W3S2Se2Te2 [P3m1] was studied in vdW-DF-cx, where its unit-cell volume (Z = 1) equals 194.5 Å³.
Within r2SCAN+rVV10, FrZr2S4 [No. 10] is found to have a unit-cell volume of 198.9 Å³ and a number of formula units Z of 1.
Within DFT-HSE06, Ga5Sb3Te3 [No. 25] is found to have a unit-cell volume (Z = 1) of 337.3 Å³.
Ba2NiPtGe6 [No. 38] was studied in DFT-r2SCAN, where its unit-cell volume equals 418.9 Å³ and its number of formula units Z equals 2.
Hg5Se2Te3 [No. 8] was studied in Stillinger-Weber (force field), where its unit-cell volume equals 627.5 Å³ and its number of atoms in the cell equals 20.
Within DFT-PBEsol, Zr6ScGa2N3 [C2/m] is found to have a unit-cell volume of 390.2 Å³ and a number of atoms in the cell of 24.
Within DFT-r2SCAN, pyroxene LiGe2VO6 is found to have a unit-cell volume of 440.8 Å³, a number of formula units Z of 4 and a volume per atom of 11.02 Å³.
Within BEEF-vdW, AgCu2AlS4 [I-42m] is found to have a unit-cell volume of 321.3 Å³ and a number of atoms in the cell of 16.
Sc2MnAlO6 [P4/mmm] was studied in PET-OMat-S (machine-learned potential), where its unit-cell volume (Z = 1) equals 102.7 Å³ and its volume per atom equals 10.27 Å³.
Within DFT-r2SCAN, Mn2Ni5Ga [No. 139] is found to have a unit-cell volume of 183.4 Å³ and a number of atoms in the cell of 16.
MnBiBO4 [No. 64] was studied in PBE+U, where its unit-cell volume equals 831.0 Å³ and its number of atoms in the cell equals 56.
Within DFT-PBEsol, RbNa2Sc3S6 [No. 8] is found to have a unit-cell volume (24 atoms) of 515.3 Å³.